Computed values

1. Ba2Co(PO4)2 in P21/c: hybrid DFT (HSE06) computed min. direct gap 4.89 eV
2. cesium potassium strontium chloride CsK$_{2}$Sr$_{2}$Cl$_{7}$ in C2/m: hybrid DFT (HSE06) computed min. direct gap 6.08 eV, computed band-gap energy (incl. SOC) 5.97 eV
3. NaLiCu2F8 in I422: hybrid DFT (HSE06) computed min. direct gap 3.88 eV, computed band-gap energy (incl. SOC) 3.83 eV
4. radium hafnium tin oxide Ra$_{2}$HfSnO$_{6}$ in Fm$\bar{3}$m: hybrid DFT (HSE06) computed min. direct gap 5.36 eV, computed band-gap energy (incl. SOC) 5.32 eV, computed direct gap E$_{g}$,dir with spin-orbit coupling included 5.32 eV
5. Sn$_{2}$Ag$_{3}$Si$_{3}$P$_{6}$ in I$\bar{4}$3m: GW (G0W0 from r2SCAN) computed min. direct gap 0.60 eV, renormalisation factor Z at the valence-band maximum 0.76, quasiparticle weight at the conduction band minimum 0.76, computed band-gap energy (incl. SOC) 0.54 eV, computed direct gap E$_{g}$,dir with spin-orbit coupling included 0.59 eV
6. strontium iron oxide Sr$_{3}$Fe$_{2}$O$_{5}$ in Cmmm: hybrid DFT (HSE06) computed min. direct gap 2.32 eV
7. RbAgPu2Cl8 in P2/m: hybrid DFT (HSE06) computed min. direct gap 3.46 eV
8. cesium silver scandium chloride CsAgScCl$_{6}$ in C2: r2SCAN+rVV10 computed min. direct gap 0.94 eV